{"formula": "NaTi2VN4", "sg": "R-3m", "xc": "DFT (PBEsol)", "cell volume V (hexagonal axes, 24 atoms) [Å³]": 236.9}
{"formula": "Mo₂WTe₆", "sg": "C2/m", "xc": "r²SCAN+rVV10", "cell volume V (18 atoms) [Å³]": 481.0}
{"formula": "h-BN", "xc": "DFT-LDA", "cell volume V (Z = 2) [Å³]": 33.75}
{"formula": "K₆H₄ClF", "sg": "C2/m", "xc": "vdW-DF3-opt1", "cell volume V [Å³]": 530.5, "number of formula units Z": 2}
{"formula": "NbCu₂", "sg": "I4/mmm", "xc": "BEEF-vdW", "cell volume V [Å³]": 85.79, "number of formula units Z": 2}
{"formula": "HfPdNi", "sg": "I4mm", "xc": "DFT (PBEsol)", "cell volume V (6 atoms) [Å³]": 90.31, "volume per atom [Å³]": 15.05}
{"formula": "Sr₃Al₂As₄", "sg": "C2/c", "xc": "r²SCAN+rVV10", "cell volume V (36 atoms) [Å³]": 959.4, "volume per atom [Å³]": 26.65}
{"formula": "BiAl(BO₃)₂", "sg": "C2", "xc": "HSEsol", "cell volume V [Å³]": 274.8, "number of formula units Z": 2, "volume per atom [Å³]": 13.74}
{"formula": "Cu₂Se", "sg": "P2₁/c", "xc": "DFT (r2SCAN)", "cell volume V (12 atoms) [Å³]": 206.3}
{"formula": "YPd₂O₄", "sg": "I4₁/a", "xc": "DFT (r2SCAN)", "cell volume V (Z = 4) [Å³]": 330.4}
{"formula": "Fe4CoPtNi2", "sg": "P4/mmm", "xc": "EAM (force field)", "cell volume V [Å³]": 92.10, "number of formula units Z": 1}
{"formula": "NaPd₅Si₂", "sg": "Immm", "xc": "DFT (r2SCAN)", "cell volume V [Å³]": 263.7, "number of atoms in the cell": 16}
{"formula": "YIr2GeP", "sg": "I4mm", "xc": "DFT (PBEsol)", "cell volume V (10 atoms) [Å³]": 162.9}
{"formula": "A15 Cr₃Si", "xc": "DFT (PBEsol)", "cell volume V [Å³]": 88.98, "number of formula units Z": 2}
{"formula": "HfZrC₂", "sg": "R3̄m", "xc": "DFT (PBEsol)", "cell volume V (hexagonal axes) [Å³]": 149.9, "number of formula units Z": 3}
{"formula": "Sn₃O₄", "sg": "Pnma", "xc": "DFT (r2SCAN)", "cell volume V (28 atoms) [Å³]": 575.7}
{"formula": "BaBi2S4", "sg": "R-3m", "xc": "r²SCAN+rVV10+SOC", "cell volume V (hexagonal axes, Z = 3) [Å³]": 582.7}
{"formula": "Ba₂CdH₆", "sg": "P3̄m1", "xc": "TM", "cell volume V (Z = 1) [Å³]": 127.2}
{"formula": "CaPdAlGe", "sg": "R3m", "xc": "DFT (PBEsol)", "cell volume V (hexagonal axes) [Å³]": 245.0, "number of formula units Z": 3}
{"formula": "SrNi₂Ga₂", "sg": "I4/mmm", "xc": "DFT (r2SCAN)", "cell volume V (Z = 2) [Å³]": 181.3, "volume per atom [Å³]": 18.13}
{"formula": "fluorite-type CoSi₂", "xc": "DFT (PBE)", "cell volume V (12 atoms) [Å³]": 153.9, "volume per atom [Å³]": 12.82}
{"formula": "Ag₂AuSn", "sg": "P3m1", "xc": "vdW-DF-cx", "cell volume V [Å³]": 77.12, "number of atoms in the cell": 4}
{"formula": "Ta₄Cr₉", "sg": "R3̄m", "xc": "DFT (r2SCAN)", "cell volume V (hexagonal axes) [Å³]": 533.5, "number of atoms in the cell": 39, "volume per atom [Å³]": 13.68}
{"formula": "BeBrCl", "sg": "Pbam", "xc": "r²SCAN+rVV10", "cell volume V (12 atoms) [Å³]": 290.0}
{"formula": "Al₄PBi₂Sb", "sg": "P3m1", "xc": "DFT (r2SCAN)", "cell volume V (8 atoms) [Å³]": 227.7}
{"formula": "Na₂ZnMnO₄", "sg": "P6̄m2", "xc": "DFT (PBE)", "cell volume V [Å³]": 105.5, "number of formula units Z": 1}
{"formula": "FeB-type TiSi", "sg": "Pnma", "xc": "DFT (PBEsol)", "cell volume V (8 atoms) [Å³]": 116.4, "volume per atom [Å³]": 14.54}
{"formula": "ScB3N4", "sg": "Imm2", "xc": "DFT-LDA", "cell volume V [Å³]": 154.8, "number of formula units Z": 2}
{"formula": "Zr₆P₂O", "sg": "C2/m", "xc": "DFT (r2SCAN)", "cell volume V [Å³]": 319.9, "number of atoms in the cell": 18, "volume per atom [Å³]": 17.77}
{"formula": "Zr₂CuC", "sg": "Cmcm", "xc": "DFT (r2SCAN)", "cell volume V (16 atoms) [Å³]": 249.3, "volume per atom [Å³]": 15.58}
{"formula": "La₂ZnSi", "sg": "P2₁/m", "xc": "DFT (r2SCAN)", "cell volume V (Z = 2) [Å³]": 214.4, "volume per atom [Å³]": 26.79}
{"formula": "Al₃AsSb₂", "sg": "I4̄m2", "xc": "DFT (PBEsol)", "cell volume V [Å³]": 323.5, "number of formula units Z": 2}